Simulation summary

According to r2SCAN+rVV10, monoclinic VRb2Se3 (space group C2/m) has a theoretical VBM–CBM gap of 0.82 eV.
According to r²SCAN, SrAu2Zn3 (space group P6/mmm) (remark: metallic, and in good metals electrons carry most of the heat) has a bulk-to-shear modulus ratio of 2.65, a speed of longitudinal sound waves of 3.56 km/s, a v_t of 1.78 km/s, a mean sound velocity v_m of 2.00 km/s, a Debye temperature T_D of 222 K and a minimum lattice thermal conductivity of 0.55 W/m·K.
According to r2SCAN + SOC, defect chalcopyrite Ga2ZnTe4 has an undoped electrical conductivity over relaxation time along the a axis at 600 K of 6e-05 ×10¹⁸ per Ω m s, an undoped electrical conductivity over relaxation time along the a axis at 900 K of 0.0056 ×10¹⁸ per Ω m s, a ratio of c-axis electrical conductivity to relaxation time at 600 K without doping of 6.1e-05 ×10¹⁸ per Ω m s and a ratio of c-axis electrical conductivity to relaxation time at 900 K without doping of 0.0053 ×10¹⁸ per Ω m s.
According to r²SCAN, trigonal AgRhMg (space group P3m1) has a reflectivity for light of wavelength 450 nm of 52 %, a reflectivity for light of wavelength 550 nm of 56 %, a reflectivity for light of wavelength 633 nm of 56 % and a reflectivity for light of wavelength 650 nm of 56 %.
At the r²SCAN level, tetragonal Al7Ti6 (space group P4/m) shows a shear elastic modulus of 81 GPa and a modulus of elasticity of 197 GPa.
According to r²SCAN, tetragonal Al2CuIr2NiZr2 (space group P-4m2) (remark: metallic, and in good metals electrons carry most of the heat) has a bulk-to-shear modulus ratio of 3.50, a speed of longitudinal sound waves of 5.04 km/s, a v_t of 2.29 km/s, a mean sound velocity v_m of 2.59 km/s, a Debye temperature T_D of 310 K and a minimum lattice thermal conductivity of 0.87 W/m·K.
According to HSE06 + SOC, Ca4BiSbO (space group I4mm) has an intrinsic a-axis thermopower at 600 K of -157 μV/K, an intrinsic a-axis thermopower at 900 K of -108 μV/K, a Seebeck coefficient along c at zero doping and T = 600 K of 283 μV/K and a Seebeck coefficient along c at zero doping and T = 900 K of 239 μV/K.
According to r²SCAN, orthorhombic Pd2B (space group Pnnm) has a plasma frequency ω_p of 5.87 eV, an RMS Fermi velocity of 8.06 ×10⁵ m/s, a ρ_0λ product of 12.0 ×10⁻¹⁶ Ω m², an ω_p,min of 4.23 eV, a plasma frequency along the direction where it is highest of 7.06 eV and a ρλ along the most favorable axis of 7.85 ×10⁻¹⁶ Ω m².
According to r2SCAN+rVV10, tetragonal Bi2InBa7O2 (space group I4/mmm) has a calculated density of 5.98 g/cm³.
According to HSE06, the V_In defect in monoclinic InCdAgS3 (space group Cm) (remark: further charges may be stable) has a (+/-) level relative to the valence band maximum of 0.70 eV and a (+/-) level's depth below the conduction band minimum of 0.55 eV.
At the r²SCAN level, tetragonal Cu4PdCa2As3 (space group P-4m2) shows a N(E_F) of 0.23 per eV per atom.
According to r2SCAN and r2SCAN+rVV10, orthorhombic GaBiS3 (space group Ama2) has a high-frequency dielectric constant of 6.84, a lattice contribution to the permittivity ε_latt of 8.87, a refractive index n of 2.62, a birefringence δ of 0.457, an optical reflectivity at photon energies below E_g of 0.200 and an electronic polarizability of 20.1 Å³ per formula unit.
According to r²SCAN, Ni6Pt2Sb (space group P-1) has a Ni 3d contribution to N(E_F) in states per eV per Ni atom of 1.12, a Pt 5d contribution to N(E_F) in states per eV per Pt atom of 0.67, a Sb 5s contribution to N(E_F) in states per eV per Sb atom of 0.060 and a Sb 5p contribution to N(E_F) in states per eV per Sb atom of 0.25.
According to r2SCAN with HSE06 band edges, Ca on Y's site in spinel Y2MgS4 (space group Fd-3m) (remark: further charges may be stable) has a (0/-) level relative to the valence band maximum of 0.50 eV and a (0/-) level's depth below the conduction band minimum of 2.29 eV.
At the r2SCAN+rVV10 level, BiSCl (space group Pnma) shows a modulus of the sulfur nuclear quadrupole coupling e²Qq/h of 5.61 MHz, a S NQR frequency ν_NQR (highest line) of 2.86 MHz, a principal component of the electric field gradient at the chlorine site of -4.68 ×10²¹ V/m², an asymmetry parameter of the electric field gradient at Cl of 0.68, a modulus of the chlorine nuclear quadrupole coupling e²Qq/h of 9.24 MHz and a Cl NQR frequency ν_NQR (highest line) of 4.96 MHz.
At the PET-OMAD-S+D3(BJ) (machine-learned potential) level, cubic CuSc5S8 (space group F-43m) shows a formation energy per atom of -1.85 eV per atom.